With GGA-PBEsol, we obtain for Hf1 O8 Sn3 in P-4m2, tetragonal a volume of the unit cell (12 atoms) of 135.8 Å³.
Calculations on Hf1 Pd9 Sn2 in P4/mmm, tetragonal with r²SCAN yield a volume of the unit cell of 191.3 Å³ and a number of atoms in the cell of 12.